First-principles data

When monoclinic MgAg8Ga4 (C2/m) is calculated with r²SCAN, the Re εr at 633 nm wavelength is -18 and the ε2 at 633 nm is 17.

We ran r²SCAN+rVV10 on tetragonal ordered K2Se0.8S0.2 (I4/m) and found that its V/N is 36.2 Å³ per atom.

When In(i) diffusion in ordered zinc-blende Si0.5Ge0.5 (1+ charge state) is calculated with r²SCAN (remark: In r2SCAN the search met a form with two or more host atoms on other elements' sites, 1.3 eV under the path's top), the three-dimensional diffusion barrier is 1.45 eV.

We ran HSE06 on a hexagonal ZrNiCuAl(11-20) slab (P-6m2) (10.3 Å thick) (remark: doubtful: it includes the strain energy of another functional's geometry) and found that its specific surface energy is 2.01 J/m².

We ran r²SCAN+U on a neutral v(V) center in trirutile V2WO6 (V-rich conditions) and found that its change in net magnetisation is 1 Bohr magnetons.

When monoclinic CsFeScTe3 (P2_1/m) is calculated with HSE06, the calculated direct gap Eg^dir is 1.08 eV and the calculated E_gap with SO coupling is 1.02 eV.

When Ag3Pd2Sn (C2) is calculated with r²SCAN+SOC, the V/N is 17.1 Å³ per atom.

We ran r²SCAN on monoclinic Co3GeSe5 (P2/m) and found that its on-site magnetic moment m_Ge is -0.03 Bohr magnetons.